Computed values

r²SCAN with HSE06 band edges predicts that N at the O position (N_{O}) in Nb9O21(PO4) (I-4, #82) (on the 8g position, fractional coordinates 0.05, 0.12, -0.0) (remark: By its imaginary polar vibration the perfect crystal would distort at 0 K, and these numbers are for the undistorted form) has a ZPL (e⁻ capture at q = 0) of 2.05 eV, a reorganization energy for electron capture by the q = 0 defect of 1.26 eV, an average vibrational quantum for electron capture by a centre of charge 0 of 64 meV, a lower bound on the Huang–Rhys factor S for electron capture in charge state 0 of 19.8 and a vertical emission energy for radiative electron capture by the 0 state of 0.79 eV.
r²SCAN+rVV10 with HSE06 band edges predicts that interstitial Se in CaGa2Se4 (I422) has a ZPL (e⁻ capture at q = +2) of 1.34 eV, a reorganization energy for electron capture by the q = +2 defect of 0.86 eV, an average vibrational quantum for electron capture by a centre of charge +2 of 12 meV, a lower bound on the Huang–Rhys factor S for electron capture in charge state +2 of 74.4 and a classical ΔE_b for nonradiative electron capture at charge +2 of 0.07 eV.